{"formula": "BaAg₂SiSe₂S₂", "sg": "C2", "xc": "r²SCAN+rVV10 shifted to the HSE06 gap", "RI (long-wavelength limit)": 2.47, "high-frequency dielectric constant": 6.10, "RI at 589 nm": 2.64, "static electronic birefringence": 0.137, "double refraction for 589 nm light": 0.169, "threshold energy for direct absorption of 1 per micrometer [eV]": 2.89}
{"formula": "Rb3Li2GaMo4O16", "sg": "I-42d", "xc": "r²SCAN", "E above hull [meV atom⁻¹]": 9, "E_coh per atom [eV atom⁻¹]": 5.17, "theoretical density [g/cm3]": 3.91}
{"formula": "Li2SrCdCl6", "sg": "C2/c", "xc": "r²SCAN+rVV10", "effective hole mass along a direction tilted 10° from the normal to the b–c plane [m_0]": 2.3, "effective hole mass along a direction tilted 10° from the c axis [m_0]": 10, "hole effective mass along the b axis [m_0]": 13}
{"formula": "Sr₃NiSb₂O₉", "sg": "P-3m1", "xc": "HSE03", "maximum atom-resolved spin moment [Bohr magnetons]": 1.737}